| compound | space group | method | remark | result |
|---|---|---|---|---|
| monoclinic GaZr3Sn3NbTe4 | C2 | r2SCAN | - | total spin moment 0.00 μB/formula unit |
| fergusonite-type neodymium orthotantalate | - | r2SCAN | 4f moments left out | net magnetic moment 0.00 μB/formula unit |